DFT results

crystal, space group, functional, F 2p electron count per atom (filled states), centre of gravity of the occupied F 2p states with respect to the Fermi energy [eV]
SrCa2F, Fd-3m, r2SCAN+rVV10, 5.8, -8.59